Calculated properties

Q: What does r²SCAN give for Zn3Co2Hf3 [P-62m]?
A: The EFG V_zz (Hf) is 21.5 ×10²¹ V/m², the η of the EFG at Hf is 0.40, the absolute value of eQV_zz/h at the hafnium nucleus is 1755 MHz, the highest NQR transition frequency for Hf is 370 MHz, the EFG V_zz (Co) is 6.42 ×10²¹ V/m² and the η of the EFG at Co is 0.00.

Task: estimate the r2SCAN+rVV10 result for HS2IO8 [P21/c].
Answer: average Bader volume per H atom 1.3 Å³, average Bader volume per S atom 3.7 Å³, average Bader volume per I atom 23.8 Å³ and average Bader volume per O atom 15.7 Å³